Calculated properties

* ZrTa4Nb5 [P4/mmm]: r²SCAN C11 244 GPa, C12 130 GPa, C13 135 GPa, C33 228 GPa, C44 37.2 GPa, C66 36.4 GPa
* Zr2Mn3Fe [C2]: r²SCAN C46 6.3 GPa
* Er4Rh7Ge6 [Im-3m]: r²SCAN C11 253 GPa, C12 101 GPa, C44 97.1 GPa
* AgGa5Se4S4 [P-42m]: r²SCAN C11 68.0 GPa, C12 43.2 GPa, C13 27.4 GPa, C33 52.0 GPa, C44 18.7 GPa, C66 43.4 GPa
* Pd2CrSe4 [P4122]: r²SCAN C11 115 GPa, C12 74.2 GPa, C13 76.4 GPa, C33 115 GPa, C44 22.3 GPa, C66 19.7 GPa
* C3H10CdNO7P [Cc]: r2SCAN+rVV10 C44 16.9 GPa, C55 19.9 GPa, C66 16.7 GPa, C15 -5.9 GPa, C25 9.3 GPa, C35 16.5 GPa
* Ti3S [P42/n]: r²SCAN C16 -5.5 GPa
* La6Ge2PS3 [C2/m]: r2SCAN+rVV10 C11 157 GPa, C12 27.9 GPa, C13 28.5 GPa, C22 129 GPa, C23 64.8 GPa, C33 122 GPa
* Na5Zr2F13 [C2/m]: r²SCAN C44 17.0 GPa, C55 29.4 GPa, C66 16.2 GPa, C15 6.0 GPa, C25 1.4 GPa, C35 0.1 GPa
* C7H4N2F2 [P-1]: r2SCAN+rVV10 C45 -2.3 GPa, C46 0.4 GPa, C56 -3.5 GPa
* Li2SrSiO4 [P3121]: r²SCAN C11 170 GPa, C12 53.5 GPa, C13 55.0 GPa, C33 202 GPa, C44 63.5 GPa, C14 8.4 GPa
* Y6Ag5In [Cmmm]: r²SCAN C44 35.3 GPa, C55 38.3 GPa, C66 22.6 GPa
* C10H20Br2GeS4 [P2/c]: r2SCAN+rVV10 C11 18.7 GPa, C12 7.2 GPa, C13 10.2 GPa, C22 18.7 GPa, C23 9.4 GPa, C33 14.3 GPa
* Cu2MgGeSe4 [I-42m]: r²SCAN C11 85.2 GPa, C12 55.4 GPa, C13 52.1 GPa, C33 80.3 GPa, C44 34.6 GPa, C66 35.8 GPa
* YPSe2S2 [P-1]: r2SCAN+rVV10 C11 74.9 GPa, C12 16.7 GPa, C13 17.4 GPa, C22 62.8 GPa, C23 10.9 GPa, C33 25.1 GPa
* LaCuAl2 [Cmcm]: r²SCAN C11 117 GPa, C12 69.9 GPa, C13 38.8 GPa, C22 118 GPa, C23 52.5 GPa, C33 161 GPa